r²SCAN gives NbZn2 [P6_3/mmc] a density of states at the Fermi level of 0.39 per eV per atom.